First-principles data

formula & symmetry & system & functional & remark & result \\
\hline
Remeika phase Sn$_{13}$Rh$_4$La$_3$ & - & - & r2SCAN & - & E$_{hull}$ 0.0 meV atom⁻¹; cohesion energy 4.41 eV/atom; Fermi-level density of states 0.30 per eV per atom; bare electronic specific heat coefficient γ 14.0 mJ/(mol K²); crystallographic density D$_x$ 8.35 g/cm³; formation enthalpy with spin-orbit coupling -0.614 eV/atom \\
Tm$_2$O$_2$S (thulium oxysulfide) & P$\bar{3}$m1 & - & r2SCAN & - & S$_{vib}$(50 K) 9.0 J/(mol K); S$_{vib}$(100 K) 33.0 J/(mol K); S$_{vib}$(200 K) 81.0 J/(mol K); S$_{vib}$(298 K) 119.5 J/(mol K); S$_{vib}$(600 K) 198.5 J/(mol K); S$_{vib}$(1000 K) 260.5 J/(mol K) \\
Hf-Cr-Ir compound Hf$_2$Cr$_3$Ir & P6$_3$/mmc & - & r2SCAN & - & E$_{hull}$ 106 meV atom⁻¹; cohesion energy 5.35 eV/atom; Fermi-level density of states 0.70 per eV per atom; bare electronic specific heat coefficient γ 9.84 mJ/(mol K²); crystallographic density D$_x$ 12.35 g/cm³; formation enthalpy with spin-orbit coupling -0.310 eV/atom \\
Ti2Co4CuRh & P4/mmm & 2 + 2 superlattice & PBEsol+DMFT & - & Sommerfeld coefficient γ 33.640 mJ/(mol K²) \\
barium europium iridium oxide (Ba$_3$EuIr$_2$O$_9$) & C2/c & - & r2SCAN & - & E$_{hull}$ 2 meV atom⁻¹; cohesion energy 5.45 eV/atom; Fermi-level density of states 0.26 per eV per atom; bare electronic specific heat coefficient γ 9.2 mJ/(mol K²); crystallographic density D$_x$ 8.13 g/cm³; formation enthalpy with spin-orbit coupling -2.257 eV/atom \\
yttrium aluminum boride (YAlB$_4$) & Cmmm & - & r²SCAN, harmonic & - & ω$_{upper}$/ω$_{lower}$ of the lowest phonon gap (r2SCAN, 1 if none) 1; zero-point vibrational energy (ZPVE) from the r2SCAN meta-GGA 91.1 meV atom⁻¹; vibrational contribution to the entropy at 298 K using the r²SCAN functional 73.2 J/(mol K) \\
Hf-Co-Ni compound Hf$_2$Co$_3$Ni$_4$ & C2/m & - & PBEsol+DMFT & - & Sommerfeld coefficient γ 52.461 mJ/(mol K²) \\
WNi9Zn2 & P4/mmm & - & r2SCAN & - & E$_{hull}$ 7 meV atom⁻¹; cohesion energy 4.52 eV/atom; Fermi-level density of states 0.47 per eV per atom; bare electronic specific heat coefficient γ 13.3 mJ/(mol K²); crystallographic density D$_x$ 10.42 g/cm³; formation enthalpy with spin-orbit coupling -0.118 eV/atom \\
IrAgTeO$_6$ & P$\bar{3}$1c & - & r2SCAN & - & heat capacity at 50 K and constant volume 36.0 J/(mol K); heat capacity at 100 K and constant volume 77.4 J/(mol K); heat capacity at 200 K and constant volume 137.7 J/(mol K); heat capacity at 298 K and constant volume 172.8 J/(mol K); heat capacity at 600 K and constant volume 208.8 J/(mol K); heat capacity at 1000 K and constant volume 218.7 J/(mol K) \\
nickel platinum silicide (Ni$_3$PtSi$_4$) & P2$_1$/m & - & r²SCAN+DMFT at 600 K with a fixed double counting & - & relative DMFT spectral weight of the magnetic ions at the poorer gap edge (taken as 0 for no gap or a gap set by a wide band) 0.00 %; electronic heat capacity coefficient by DMFT 4.96 mJ/(mol K²) \\
melt-quenched amorphous 67Ta$_2$O$_5$·33La$_2$O$_3$ & - & - & r²SCAN+rVV10 & a learned potential made the glass & S$_{vib}$(300 K) 2.66 k_B per atom; zero-point energy 66.5 meV atom⁻¹ \\
Ti-Fe-Ir-Rh compound Ti$_4$Fe$_2$IrRh & P4/mmm & 1:1 superlattice & PBEsol+DMFT & - & Sommerfeld coefficient γ 36.640 mJ/(mol K²) \\